DFT results

crystal	space group	case	theory	remark	result
Al₄₇Sc₁₆Si	I4/mmm	-	r2SCAN meta-GGA	-	ρ 3.08 g cm⁻³; decomposition energy ΔEd (compound minus competing phases) 5 meV/atom; cohesive energy per atom 4.19 eV/atom; DOS(EF) 0.30 per eV per atom
In₅Ba₂As₅	Pnma	-	r2SCAN meta-GGA	-	r2SCAN band gap without spin-orbit coupling 0.42 eV
theta-Ga₂Cu	-	-	r2SCAN meta-GGA	-	ΔEf -0.1 eV/atom
TlRbGeO₃	P1̄	-	r2SCAN meta-GGA	-	distance to the convex hull 27 meV/atom; cohesive energy per atom 4.13 eV/atom; ρ 5.55 g cm⁻³; heat of formation with spin-orbit effects included -1.569 eV/atom
Pd₂Mn₄Nb₇	C2/m	u: 5.3, double counting: fixed, bands: r2scan, kelvin: 600	r2SCAN+DMFT at 600 K with U = 5.3 eV and a fixed double counting, paramagnetic	-	band gap of the paramagnetic state from DMFT 0.0 eV; max. long-lived local moment mz (DMFT, PM phase) 1.40 Bohr magnetons; highest DMFT-calculated instantaneous local moment along the quantization axis 2.43 Bohr magnetons
a-Nb₀.₆Al₀.₄O₂.₁ on GaN	-	-	dielectric-dependent PBE0	a learned potential made the glass	calculated energy gap of the insulator 5.628 eV
PaGaCl₅	C2/c	-	r2SCAN+rVV10	-	magnetic moment 0.0 Bohr magnetons per atom
ZrCo5Ga7	Imm2	-	r2SCAN meta-GGA	-	cell volume per atom 14 Å^3/atom
Sr2FeCrO6	P1	-	HSE06 hybrid DFT	-	magnitude of the largest Fe magnetic moment within atomic spheres 3.90 Bohr magnetons; magnitude of the largest Cr magnetic moment within atomic spheres 0.91 Bohr magnetons; magnitude of the largest O magnetic moment within atomic spheres 0.16 Bohr magnetons
CoBa₂N	I4/mcm	-	DFT (PBEsol)	-	cell volume per atom 27 Å^3/atom
Al₅Au₅La₂	Pmmm	-	r2SCAN meta-GGA	-	⟨q_Bader⟩(La) 1.58 e; ⟨q_Bader⟩(Au) -1.72 e; ⟨q_Bader⟩(Al) 1.09 e
AuCuCa₂N	P2₁/m	-	r2SCAN meta-GGA	-	principal component of the electric field gradient at the copper site -7.68 ×10²¹ V/m²; EFG asymmetry parameter η at the Cu site 0.54; Cu quadrupolar coupling constant CQ (absolute value) 40.9 MHz; highest zero-field quadrupole resonance frequency of the Cu nuclei 21.4 MHz; principal component of the electric field gradient at the nitrogen site 2.44 ×10²¹ V/m²; EFG asymmetry parameter η at the N site 0.30